First-principles data

Within MACE-MPA-0 (machine-learned potential), Cs2IBr in P4/mmm is found to have a unit cell volume (4 atoms) of 186.5 Å³ and a volume per atom of 46.62 Å³.

W3NbO8 in P2/m, No. 10 was studied in r²SCAN, where its cell volume V (12 atoms) equals 134.3 Å³ and its volume per atom equals 11.19 Å³.

CsCa2 in P63/mmc, No. 194 was studied in r²SCAN, where its unit cell volume equals 750.2 Å³ and its number of formula units Z equals 4.

MnPd2Ga in Fm-3m, No. 225 was studied in OFR2, where its unit cell volume (16 atoms) equals 227.7 Å³.

Within r²SCAN, Mn2Pd4InSb in R-3m, No. 166 is found to have a cell volume (hexagonal axes) of 393.4 Å³ and a number of atoms in the cell of 24.

Within optB88-vdW, NbOFBr2 in C2, No. 5 is found to have a volume of the conventional unit cell of 437.2 Å³, a number of atoms in the cell of 20 and a volume per atom of 21.86 Å³.

Within HSE, CuFeBr2I2 in P1, No. 1 is found to have a cell volume V of 221.2 Å³ and a number of atoms in the cell of 6.

WMo3Te8 in Imm2, No. 44 was studied in rev-vdW-DF2, where its cell volume V (24 atoms) equals 609.0 Å³.

CuMn2Se4 in C2/m, No. 12 was studied in HSE, where its cell volume V equals 279.5 Å³ and its number of formula units Z equals 2.

CoPd in Cmmm, No. 65 was studied in EAM (force field), where its cell volume (16 atoms) equals 210.7 Å³ and its volume per atom equals 13.17 Å³.

LuRuIrGa2 in I-4m2, No. 119 was studied in r²SCAN, where its unit cell volume equals 174.2 Å³ and its number of formula units Z equals 2.

Cd6Se5Te in P-3m1, No. 164 was studied in GGA-PBEsol, where its cell volume V (12 atoms) equals 277.7 Å³.

ZrTiAs2 in P63mc, No. 186 was studied in PET-MAD-S 1.6 (machine-learned potential), where its volume of the conventional unit cell (8 atoms) equals 151.6 Å³.

PbZrO3 in P21/m, No. 11 was studied in r²SCAN+rVV10, where its unit cell volume equals 137.6 Å³ and its number of formula units Z equals 2.

BaTiAs2 in P63/mmc, No. 194 was studied in GGA-PBEsol, where its unit cell volume equals 188.6 Å³ and its number of formula units Z equals 2.

K2LaIO6 in P-31c was studied in r²SCAN, where its volume of the unit cell (Z = 2) equals 361.4 Å³ and its volume per atom equals 18.07 Å³.

c-Zr3N4 was studied in GGA-PBE, where its unit-cell volume equals 311.9 Å³, its number of atoms in the cell equals 28 and its volume per atom equals 11.14 Å³.

Within r²SCAN, ZnTiF6 in R-3, No. 148 is found to have a volume of the unit cell (hexagonal axes, Z = 3) of 310.1 Å³.

BeHg3Te4 in I-42m, No. 121 was studied in PET-OMAD-S (machine-learned potential), where its volume of the conventional unit cell (16 atoms) equals 493.5 Å³.

CuGaSSe in P3m1, No. 156 was studied in PET-OMat-S (machine-learned potential), where its unit cell volume equals 85.16 Å³, its number of atoms in the cell equals 4 and its volume per atom equals 21.29 Å³.

La4C5 in Pbam, No. 55 was studied in r²SCAN, where its unit cell volume (18 atoms) equals 357.1 Å³.

Y2BiO2 in I4/mmm, No. 139 was studied in r²SCAN+rVV10, where its unit cell volume equals 199.2 Å³ and its number of formula units Z equals 2.

Within GGA-PBEsol, VIr3In2 in P4/mmm, No. 123 is found to have a unit cell volume (Z = 1) of 92.99 Å³.

Within MEAM (force field), PdNi2 in P-3m1 is found to have a conventional cell volume of 37.44 Å³, a number of formula units Z of 1 and a volume per atom of 12.48 Å³.